PBEsol run on AlB2-type ZrB2 (space group P6/mmm), -1.6% strain applied along the [1-100] axis finished: near-Fermi-level density of states (DOS, window half-width ≈ 0.2 eV) = 0.098 states/eV per atom, strain-induced change in total energy = 4.597 meV atom⁻¹, axial stress under uniaxial loading (tensile positive) = -9.228 GPa
HSE06 with spin–orbit coupling run on grumiplucite (Bi2HgS4) finished: thermoelectric power of the undoped crystal along its lowest-resistivity direction at 900 K = -470 uV/K, undoped Seebeck coefficient along the second-best conducting direction at 900 K = -624 uV/K
r²SCAN with spin–orbit coupling run on CsIn(HPO4)2 (space group P-1) finished: spin splitting of the valence band = 0.00 meV, valence-band spin-splitting strength α_v = 0.00 eV Å, spin-orbit-induced spin splitting in the conduction band = 0.00 meV, coefficient α of the linear-in-k spin splitting in the conduction band = 0.00 eV Å
r²SCAN+rVV10 run on NaCl-type HoN(100)/hexagonal WSe2(0001) junction finished: ideal work of separation = 0.552 J/m², shortest nearest-neighbor distance across the interface = 3.18 Å, interface dipole = -0.628 eV